First-principles data

r2SCAN+rVV10 predicts that NbVOBr5 (space group P1) has a largest atom-resolved magnetic moment of 1.63 μB, a saturation magnetic polarisation Js of 0.16 T and a magnetic energy difference ΔE = E_other − EFM (lowest-energy other order) of 3 meV per magnetic atom.
PBEsol with the coupling to phonons gives YCo2BeSi (space group P4/mmm, tetragonal) an electronic heat capacity coefficient γel of 8.60 mJ/(mol K²).
r2SCAN+U gives Fe2Mo2O9 (space group R-3, rhombohedral) a calculated min. direct gap of 2.87 eV.
r2SCAN+rVV10 predicts that InBPSb (space group R3m, rhombohedral) has a mean atomic volume of 21.7 Å^3/atom.
GGA-PBE predicts that Ga5AlN6 (space group P3m1, trigonal) (-2.4% biaxial strain in the (10-10) plane) has a static k value of 10.0.
r²SCAN predicts that KMnAs (space group P4/nmm) has a calculated min. direct gap of 1.32 eV.
r²SCAN predicts that ordered Hf0.5Zr0.5O2 (space group P-4m2, tetragonal) has a net magnetization of 0.00 μ_B/atom.
HSE gives RbTaTeO6 (space group Imma, orthorhombic) a calculated min. direct gap of 4.56 eV.